First-principles data

Within r2SCAN, HfVP (Pnma, no. 62) (remark: metallic, and in good metals electrons carry most of the heat) is found to have a bulk over shear modulus of 1.60, a longitudinal sound speed of 6.07 km/s, a transverse sound speed of 3.55 km/s, a mean sound speed of 3.93 km/s, a Debye temperature of 476 K and a minimum lattice thermal conductivity of 1.2 W/(m K). SiP (R3m, no. 160) was studied in r2SCAN+rVV10, where its bulk over shear modulus equals 1.35, its longitudinal sound speed equals 5.93 km/s, its transverse sound speed equals 3.62 km/s, its mean sound speed equals 4.00 km/s, its Debye temperature equals 435 K and its minimum lattice thermal conductivity equals 0.98 W/(m K).